Calculated properties

Formula, Symmetry, Method, Result
orthorhombic Tl₄Bi₂S₅, Pnma, r²SCAN+rVV10, nearest neighbours (Bi–S) 2.65 Å; nearest neighbours (Tl–S) 2.88 Å
triclinic K₄FeP₂S₈, P-1, r²SCAN+rVV10, nearest neighbours (P–S) 2.01 Å; nearest neighbours (Fe–S) 2.24 Å; nearest neighbours (K–S) 3.10 Å
triclinic C₈H₆N₆O₅, P-1, r²SCAN+rVV10, nearest neighbours (C–H) 1.08 Å; nearest neighbours (O–N) 1.22 Å; nearest neighbours (N–N) 1.28 Å; nearest neighbours (C–N) 1.31 Å; nearest neighbours (C–O) 1.33 Å; nearest neighbours (C–C) 1.38 Å
rhombohedral Cs₂PaU₃O₁₂, R-3m, DFT (r2SCAN), nearest neighbours (U–O) 2.07 Å; nearest neighbours (Pa–O) 2.17 Å; nearest neighbours (Cs–O) 3.47 Å
tetragonal MoNi₁₂Sn₃, P4/mmm, DFT (r2SCAN), nearest neighbours (Mo–Ni) 2.51 Å; nearest neighbours (Ni–Ni) 2.51 Å; nearest neighbours (Ni–Sn) 2.59 Å
orthorhombic Na₂LiHgBr₅, Cmc2₁, r²SCAN+rVV10, nearest neighbours (Li–Br) 2.45 Å; nearest neighbours (Hg–Br) 2.71 Å; nearest neighbours (Na–Br) 2.97 Å
Ba3Nb4O12, Im-3m, DFT (r2SCAN), nearest neighbours (Nb–O) 2.03 Å; nearest neighbours (Ba–O) 2.82 Å
monoclinic Mg₂CrNb₂O₈, C2/c, r²SCAN+U, nearest neighbours (Nb–O) 1.84 Å; nearest neighbours (Mg–O) 1.98 Å; nearest neighbours (Cr–O) 2.01 Å
VRh6Al, P4/mmm, DFT (r2SCAN), nearest neighbours (Rh–Rh) 2.65 Å; nearest neighbours (V–Rh) 2.66 Å; nearest neighbours (Rh–Al) 2.68 Å
tetragonal ordered YSb₀.₈As₀.₂, I4/mmm, r²SCAN+rVV10, nearest neighbours (Y–As) 2.90 Å; nearest neighbours (Y–Sb) 3.03 Å
CrSnTe4, Imma, r²SCAN+rVV10, nearest neighbours (Cr–Te) 2.72 Å; nearest neighbours (Sn–Te) 2.91 Å
orthorhombic Sb₂Se, Cmm2, r²SCAN+rVV10, nearest neighbours (Sb–Se) 2.71 Å; nearest neighbours (Sb–Sb) 2.95 Å
hexagonal Y₃RhGa₃Ge₂, P-62m, DFT (r2SCAN), nearest neighbours (Rh–Ga) 2.64 Å; nearest neighbours (Ga–Ge) 2.74 Å; nearest neighbours (Y–Rh) 2.85 Å
Hf3Zr3FeGa2, P-62m, DFT (r2SCAN), nearest neighbours (Zr–Fe) 2.58 Å; nearest neighbours (Hf–Ga) 2.91 Å
monoclinic SrCa₂F₇, C2/m, DFT (r2SCAN), nearest neighbours (F–F) 2.15 Å; nearest neighbours (Ca–F) 2.33 Å; nearest neighbours (Sr–F) 2.45 Å
tetragonal ScNbRu₂, P4/mmm, DFT (r2SCAN), nearest neighbours (Nb–Ru) 2.75 Å; nearest neighbours (Sc–Ru) 2.75 Å
tetragonal Sc₃RhAl₂, P4/mmm, DFT (r2SCAN), nearest neighbours (Sc–Rh) 2.80 Å; nearest neighbours (Sc–Al) 2.92 Å
KAgCdSe2, Cmme, r²SCAN+rVV10, nearest neighbours (Ag–Se) 2.47 Å; nearest neighbours (Cd–Se) 2.71 Å; nearest neighbours (K–Se) 3.44 Å
monoclinic Ca₁₂P₅N₂, C2/m, r²SCAN+rVV10, nearest neighbours (Ca–N) 2.40 Å; nearest neighbours (Ca–P) 2.87 Å
La3Ni7Cu2, R-3m, DFT (r2SCAN), nearest neighbours (Ni–Cu) 2.48 Å; nearest neighbours (Ni–Ni) 2.52 Å; nearest neighbours (La–Ni) 2.90 Å; nearest neighbours (La–Cu) 2.93 Å
Cs3Rb2InCl6, C2/m, r²SCAN+rVV10, nearest neighbours (In–Cl) 3.23 Å; nearest neighbours (Rb–Cl) 3.26 Å; nearest neighbours (Cs–Cl) 3.41 Å
orthorhombic CsYZnO₃, Cmcm, DFT (r2SCAN), nearest neighbours (Zn–O) 1.90 Å; nearest neighbours (Y–O) 2.30 Å; nearest neighbours (Cs–O) 3.16 Å
monoclinic Th₃Au₂Si₄, C2/m, DFT (r2SCAN), nearest neighbours (Si–Si) 2.35 Å; nearest neighbours (Au–Si) 2.45 Å; nearest neighbours (Th–Si) 3.10 Å
monoclinic Sr₂P₃, P2₁/c, r²SCAN+rVV10, nearest neighbours (P–P) 2.24 Å; nearest neighbours (Sr–P) 2.98 Å
SeS2, C2, r²SCAN+rVV10, nearest neighbours (S–S) 2.05 Å; nearest neighbours (Se–S) 2.21 Å
tetragonal La₂MnPt₄Si₃, P-4m2, DFT (r2SCAN), nearest neighbours (Pt–Si) 2.43 Å; nearest neighbours (Mn–Pt) 2.53 Å; nearest neighbours (La–Pt) 3.27 Å
Au2Zn, Cmcm, DFT (r2SCAN), nearest neighbours (Au–Zn) 2.68 Å
Zr2RuRh, P4/mmm, DFT (r2SCAN), nearest neighbours (Zr–Ru) 2.83 Å; nearest neighbours (Zr–Rh) 2.84 Å
trigonal CsYCdCl₆, P312, r²SCAN+rVV10, nearest neighbours (Cd–Cl) 2.63 Å; nearest neighbours (Y–Cl) 2.64 Å; nearest neighbours (Cs–Cl) 3.43 Å
trigonal SrOsTeO₆, P312, DFT (r2SCAN), nearest neighbours (Os–O) 1.98 Å; nearest neighbours (Te–O) 2.00 Å; nearest neighbours (Sr–O) 2.53 Å
trigonal Sc₂PBrCl, P3m1, r²SCAN+rVV10, nearest neighbours (Sc–P) 2.58 Å; nearest neighbours (Sc–Cl) 2.64 Å; nearest neighbours (Sc–Br) 2.76 Å
rhombohedral Sn₃PS₄F₃, R3, DFT (r2SCAN), nearest neighbours (P–S) 2.04 Å; nearest neighbours (Sn–F) 2.09 Å